DFT results

P-3m1 Ni2In3(01-11)/P6/mmm TiB2(10-12) interface
functional: r2SCAN+rVV10
interfacial work of separation: 2.97 J m-2
minimum interfacial distance: 2.07 Å
contact potential difference Φ(film) − Φ(substrate): 0.856 eV

I4/mmm TiAl3(101)/Im-3m Fe(110) interface
functional: r2SCAN+rVV10
interfacial work of separation: 4.11 J m-2
minimum interfacial distance: 2.38 Å
contact potential difference Φ(film) − Φ(substrate): -0.54 eV

R-3m CuRhO2(01-12)/F-43m AlAs(110) interface
functional: r2SCAN+rVV10
interfacial work of separation: 2.33 J m-2
minimum interfacial distance: 1.82 Å
dipole potential step across the interface: -0.219 eV

R-3 MnTiO3(01-12) on P63/mmc WSe2(0001)
functional: r2SCAN+rVV10
interfacial work of separation: 0.465 J m-2
minimum interfacial distance: 2.98 Å
dipole potential step across the interface: 0.206 eV